Calculated properties

Mg3Ga2Al4 (P-62m) / r2SCAN / unit-cell volume 166.8 Å³ / number of formula units Z 1
ZrGe (Cmcm) / vdW-DF-cx / unit-cell volume (8 atoms) 149.0 Å³ / volume per atom 18.62 Å³
BiAuCaBa (F-43m) / r2SCAN / unit-cell volume (Z = 4) 511.8 Å³
SrSb2S4 (R-3m) / r²SCAN+rVV10 / unit-cell volume (hexagonal axes, Z = 3) 531.3 Å³
alpha-Ti (P63/mmc) / EAM (force field) / unit-cell volume (2 atoms) 35.73 Å³ / volume per atom 17.87 Å³
Na3SeS2 (P4/mmm) / PBE / unit-cell volume 120.2 Å³ / number of formula units Z 1 / volume per atom 20.04 Å³
CuPdSrAs2 (I-4m2) / r2SCAN / unit-cell volume 193.4 Å³ / number of atoms in the cell 10
pyrite-type ZnSe2 (Pa-3) / PBEsol / unit-cell volume (12 atoms) 242.2 Å³
Al2Ga2Te3Se3 (P1) / HSE06 / unit-cell volume 284.1 Å³ / number of atoms in the cell 10 / volume per atom 28.41 Å³
AlIn3N4 (Cm) / GFN1-xTB (tight binding) / unit-cell volume 257.3 Å³ / number of formula units Z 2
VPdGa (P-62m) / PBEsol / unit-cell volume (Z = 3) 125.6 Å³
RhZrP (F-43m) / PET-MAD-S 1.6 (machine-learned potential) / unit-cell volume 216.3 Å³ / number of atoms in the cell 12